DFT results

Task: estimate the LDA result for vacancy-ordered double perovskite Rb₂SnBr₆ (No. 225).
Answer: cell volume 1119 Å³ and number of atoms in the cell 36